crystal, space group, functional, remark, result
Cl6MgO4Tb4, "P-3m1, trigonal", r2SCAN, -, volume of the conventional unit cell (Z = 1) 314.4 Å³; volume per atom 20.96 Å³
intermetallic Cu6SnPb, "Pmm2, orthorhombic", PBEsol, -, unit cell volume 115.5 Å³; number of formula units Z 1
intermetallic YZr5Zn6, "Immm, orthorhombic", r2SCAN, -, volume of the conventional unit cell (Z = 2) 454.6 Å³
intermetallic Ca2NiCu4Ga3, "P-4m2, tetragonal", r2SCAN, -, unit cell volume 167.7 Å³; number of atoms in the cell 10
CsNaZrF6, P312, BEEF-vdW, -, unit cell volume 198.2 Å³; number of formula units Z 1
intermetallic SrAu2AgZn2, "C2/m, monoclinic", HSE06, -, cell volume V (Z = 2) 253.4 Å³; volume per atom 21.12 Å³
calcium magnesium telluride (Ca4MgTe5), "R-3m, rhombohedral", r2SCAN+rVV10, -, volume of the unit cell (hexagonal axes) 925.8 Å³; number of atoms in the cell 30; volume per atom 30.86 Å³
gallium aluminum phosphide (GaAl2P3), "Imm2, orthorhombic", PET-OMAD-S+D3(BJ) (machine-learned potential), -, unit cell volume 238.0 Å³; number of formula units Z 2; volume per atom 19.83 Å³
Al2Au3CuGa2Te8, "P2/m, monoclinic", r2SCAN, -, unit cell volume (Z = 1) 487.2 Å³
intermetallic IrPdCu6, "Fm-3m, cubic", r2SCAN, -, volume of the unit cell (32 atoms) 393.9 Å³
Al4As3ScSe3, "Pmm2, orthorhombic", PET-OMat-S (machine-learned potential), -, volume of the conventional unit cell (11 atoms) 287.4 Å³
intermetallic ZrMo, "Pm-3m, cubic", PBEsol, -, unit cell volume (Z = 1) 35.91 Å³; volume per atom 17.96 Å³
SnGe5Si10, P1, PBE, -, volume of the conventional unit cell (16 atoms) 357.4 Å³
Ba4P4Si, "P4_2/nmc, tetragonal", LAK, -, cell volume V 573.1 Å³; number of atoms in the cell 18
palladium hydride (PdH), "Fm-3m, cubic", r2SCAN, -, volume of the conventional unit cell 68.96 Å³; number of atoms in the cell 8; volume per atom 8.620 Å³
Mn3SnGe2, P6/mmm, HSE12s, doubtful: it relaxed to a cell whose proportions differ from the given one's by over 8%, unit cell volume (Z = 1) 126.1 Å³